| crystal | symmetry | functional | result |
|---|---|---|---|
| Sb₂O₂BrCl | Pm | r2SCAN | unit cell volume 151.4 Å³; number of formula units Z 1 |
| BaZrAs₂ | P6₃/mmc | r²SCAN+SOC | volume of the unit cell (8 atoms) 214.4 Å³; volume per atom 26.80 Å³ |